First-principles data

Within r²SCAN+rVV10, a-(SiO2)0.85(GeO2)0.15 (remark: a learned potential made the glass; the cells have voids) is found to have a mass density of 2.48 g/cm³.